Computed values

ScCoPdSn (F-43m) by r2SCAN → Sc 3d partial density of states at the Fermi level per eV per Sc atom 0.52, Co 3d partial density of states at the Fermi level per eV per Co atom 0.33, Pd 4d partial density of states at the Fermi level per eV per Pd atom 0.20, Sn 5s partial density of states at the Fermi level per eV per Sn atom 0.020, Sn 5p partial density of states at the Fermi level per eV per Sn atom 0.28
MgPt8In2 intermetallic (Immm) by r2SCAN → 450 nm reflectance 56 %, 550 nm reflectance 60 %, 633 nm reflectance 64 %, 650 nm reflectance 64 %
Ti4FeRh3 intermetallic (P4/mmm) by r2SCAN → average Fe spin magnetic moment within the atomic sphere 1.70 μ_B
C2N2Te2 (P212121), at 2 GPa by rev-vdW-DF2 (remark: doubtful: two programs disagree under rev-vdW-DF2) → directional harmonic mean hole mass ⟨1/m_h*⟩⁻¹ 2.164 m_0
La17ScZn17GeSi18 (Pmm2) by LDA → net magnetization 0.00 Bohr magnetons per atom
CaZr2Ni9 (R-3m) by r2SCAN → Fermi-level density of states 0.86 per eV per atom
silver indium fluoride (AgInF4) (C2/c) by r2SCAN → m_e* 0.47 m_0
Ti2Co2NiCuIn2 (P4/nmm) by PBEsol → mass density 8.47 g/cc, formation energy with respect to competing phases 21 meV atom⁻¹, DOS(E_F) 0.60 per eV per atom